Simulation summary

- amorphous indium gallium zinc tungsten oxide (Ga/(In+Ga+Zn+W) = 0.17, Zn/(In+Ga+Zn+W) = 0.13, W/(In+Ga+Zn+W) = 0.1): r²SCAN (remark: a learned potential made the glass) εs 14.973